DFT results

We ran r2SCAN with HSE06 band edges on the $\mathrm{Si_{i}}$ defect in pseudowollastonite (CaSiO$_{3}$) (space group C2/c) (optimal growth conditions for forming the defect) (remark: further charges may be stable) and found that its formation energy (charge +4, Fermi level at VBM) is -10.69 eV, its formation energy (charge +3, Fermi level at VBM) is -6.84 eV, its formation energy (charge +2, Fermi level at VBM) is -4.31 eV, its formation energy (charge +1, Fermi level at VBM) is 0.36 eV and its formation energy (charge 0, Fermi level at VBM) is 4.89 eV.
When MgC$_{2}$ (space group P4$_{2}$/mnm) is calculated with r²SCAN, the ΔH$_{f}$ is 0.31 eV per atom. When it is measured, the formation enthalpy is 21 kcal/mol (298 K).
When Ni$_{2}$Pd$_{2}$SnSi (space group P4mm) is calculated with r²SCAN, the imaginary part of the interband dielectric function at 3 eV is 14 and the imaginary part of the interband dielectric function at 5 eV is 7.6.
When DyMn$_{6}$Ge$_{6}$ (space group P6/mmm) is calculated with r²SCAN, the DOS at E$_{F}$ is 0.25 per eV per atom.
When ScHfCu$_{2}$Sn$_{2}$ (space group P3m1) is calculated with r²SCAN, the V/N is 18.7 A^3/atom.
We ran LDA on Pb substituting for In (next to 4 N) in In3AlN3P (space group P3m1) (1 in 12) and found that its N(E) within ~0.4 eV of E$_{F}$ is 0.146 states/eV per atom.
We ran r²SCAN on La$_{2}$O$_{2}$(CN$_{2}$) (space group P$\bar{3}$m1) and found that its mean Bader atomic volume of lanthanum is 19.5 Å^3, its mean Bader atomic volume of carbon is 8.4 Å^3, its mean Bader atomic volume of oxygen is 15.0 Å^3 and its mean Bader atomic volume of nitrogen is 19.4 Å^3.
We ran r2SCAN+rVV10 with HSE06 band edges on interstitial Cu in BiI3 (space group P-31m) and found that its zero-phonon line energy E$_{ZPL}$ for capture of an electron by the defect with charge +2 is 2.31 eV, its reorganization energy for electron capture by the q = +2 defect is 0.37 eV, its average vibrational quantum for electron capture by a centre of charge +2 is 12 meV, its S (Huang–Rhys, lower bound) for e⁻ capture at q = +2 is 31.2, its classical barrier for electron capture by multiphonon emission at a center of charge +2 is 2.53 eV and its luminescence peak if a centre of charge +2 captures an electron radiatively is 1.94 eV.
When P63mc CdS(10-10) on R-3m RbLaSe2(10-11) is calculated with r2SCAN+rVV10 with HSE06 band edges, the band offset VBM(CdS) − VBM(RbLaSe$_{2}$) is -0.37 eV and the band offset CBM(CdS) − CBM(RbLaSe$_{2}$) is -1.05 eV.
When AlGa$_{4}$NP$_{4}$ (space group R3m) is calculated with r²SCAN, the ΔH$_{f}$ is -0.49 eV per atom.
We ran r²SCAN on ZrFe$_{6}$Ge$_{6}$ (space group P6/mmm) and found that its σ$_{abs}$/V for a small spherical nanoparticle in water at λ = 400–700 nm is 11 μm²/μm³ and its σ$_{abs}$/V for a small spherical nanoparticle in water at λ = 700–1350 nm is 4.4 μm²/μm³.
We ran r²SCAN on La2Ge3Si (space group Imm2) and found that its Ge 4p orbital occupancy per atom is 2.7, its mean energy of the filled germanium 4p states measured from the Fermi level is -3.40 eV, its Si 3p orbital occupancy per atom is 2.7 and its mean energy of the filled silicon 3p states measured from the Fermi level is -3.56 eV.